DFT results

Cu3NbSe2S2 (Cmm2) / hybrid DFT (HSE06) / cell volume V: 360.5 Å³ / number of formula units Z: 2
CuAu-ordered Ga2AsSb / RPBE / cell volume: 112.9 Å³ / number of formula units Z: 1
zirconium gold nitride Zr3AuN (Cmcm, no. 63) / DFT (r2SCAN) / volume of the unit cell: 351.2 Å³ / number of atoms in the cell: 20
copper cobalt oxide CuCo3O4 (C2/m, no. 12) / r2SCAN+U / volume of the unit cell (32 atoms): 311.7 Å³
lithium vanadium molybdenum nitride Li2VMo3N6 (P6_322, no. 182) / DFT (r2SCAN) / volume of the conventional unit cell: 222.5 Å³ / number of atoms in the cell: 24 / volume per atom: 9.270 Å³
W-Mo-Pt compound WMoPt2 (P4/mmm, no. 123) / PET-OMAD-S (machine-learned potential) / volume of the unit cell: 59.77 Å³ / number of atoms in the cell: 4
SnMgGe2N4 (Cm, no. 8) / DFT-PBEsol / unit cell volume (Z = 2): 213.2 Å³
cupric oxide (CuO) (P4_2/mmc, no. 131) / DFT (LDA) / volume of the conventional unit cell (4 atoms): 41.06 Å³
tin silicide SnSi9 (I-4m2, no. 119) / PW91 / cell volume V (20 atoms): 441.9 Å³
In4TeSe2S (P3m1, no. 156) / PBE+D3(BJ) / unit cell volume: 241.2 Å³ / number of formula units Z: 1
lithium palladium hydride Li2PdH2 (I4/mmm, no. 139) / DFT (r2SCAN) / unit cell volume: 97.90 Å³ / number of formula units Z: 2 / volume per atom: 9.790 Å³
lithium hafnium telluride Li2Hf4Te9 (P321, no. 150) / r2SCAN+rVV10 / volume of the conventional unit cell: 871.2 Å³ / number of atoms in the cell: 30
mercury tin selenide Hg3Sn2Se5 (I4/mmm, no. 139) / DFT (r2SCAN) / unit-cell volume: 498.1 Å³ / number of formula units Z: 2
sodium lanthanum zirconium oxide NaLaZr2O6 (P4/mmm, no. 123) / DFT-PBEsol / cell volume V (Z = 1): 137.3 Å³
La-Y-Cu compound LaYCu4 (P6/mmm, no. 191) / DFT (r2SCAN) / unit cell volume (Z = 1): 116.3 Å³
Heusler LiNi2Ge / DFT-PBE / unit-cell volume (16 atoms): 183.5 Å³
CuBe4As3 (P-6m2) / PET-OMat-S (machine-learned potential) / unit cell volume (8 atoms): 117.9 Å³
LiZnPSe4 (I-4, no. 82) / PET-OMAD-S (machine-learned potential) / unit cell volume (Z = 2): 340.2 Å³
MgPb3TeS2Se (P1, no. 1) / DFT-PBEsol / unit cell volume: 421.9 Å³ / number of formula units Z: 2
Si4GeSn3 (P2, no. 3) / DFT-PBEsol / conventional cell volume: 202.3 Å³ / number of formula units Z: 1
argyrodite-type Ag7AsS6 / optB88-vdW / cell volume (Z = 4): 1178 Å³ / volume per atom: 21.04 Å³
lithium gold oxide LiAuO2 (C2/c, no. 15) / SevenNet-l3i5 (machine-learned potential) / conventional cell volume (16 atoms): 216.9 Å³
NaH2SI (Pmma, no. 51) / hybrid DFT (HSE06) / unit cell volume: 250.0 Å³ / number of formula units Z: 2
francium potassium lanthanum iodide Fr2KLaI6 (Fm-3m, no. 225) / r2SCAN+D3(BJ) / volume of the conventional unit cell (Z = 4): 2123 Å³